Bi3InO6 (space group R-3); r2SCAN meta-GGA; nearest neighbours (Bi–O): 2.14 Å; nearest neighbours (In–O): 2.18 Å
Ti2SnO6 (space group P-31m); r2SCAN meta-GGA; nearest neighbours (Ti–O): 1.95 Å; nearest neighbours (Sn–O): 2.09 Å
tetragonal WCr4 (space group I4/m, tetragonal); r2SCAN meta-GGA; nearest neighbours (Cr–Cr): 2.58 Å; nearest neighbours (W–Cr): 2.59 Å
tetragonal LaGdCu2O2Te2 (space group P4mm, tetragonal); r2SCAN meta-GGA; nearest neighbours (Gd–O): 2.31 Å; nearest neighbours (La–O): 2.39 Å; nearest neighbours (Cu–Te): 2.64 Å
orthorhombic SrCu3Ga2 (space group Cmcm, orthorhombic); r2SCAN meta-GGA; nearest neighbours (Cu–Ga): 2.47 Å; nearest neighbours (Cu–Cu): 2.50 Å; nearest neighbours (Sr–Cu): 3.16 Å
monoclinic Y6BiAs2Se3 (space group C2/m, monoclinic); r2SCAN+rVV10; nearest neighbours (Y–As): 2.85 Å; nearest neighbours (Y–Se): 2.85 Å; nearest neighbours (Y–Bi): 3.02 Å
LaPt2Al3 (space group C2/m); r2SCAN meta-GGA; nearest neighbours (Pt–Al): 2.45 Å; nearest neighbours (La–Pt): 3.13 Å; nearest neighbours (La–Al): 3.21 Å
tetragonal SrIn5Al (space group P4/mmm, tetragonal); r2SCAN meta-GGA; nearest neighbours (In–Al): 2.92 Å; nearest neighbours (In–In): 3.11 Å; nearest neighbours (Sr–In): 3.37 Å